DFT results

CsOsCl6 (space group R-3m) by r2SCAN+rVV10 shifted to the HSE06 gap => calculated E<sub>onset</sub> − E<sub>g</sub> 0.00 eV, lowest photon energy with direct absorption coefficient α<sub>dir</sub> ≥ 10 μm⁻¹ 2.35 eV, linear absorption coefficient (direct transitions, 589 nm) 0.00 per μm, theoretical maximum power conversion efficiency of a 0.5 μm thick solar cell from direct absorption 16.6 %
C2/m MnPS3(001) on Fd-3m Si(111) by r2SCAN+rVV10 => shortest distance across the interface 3.21 Å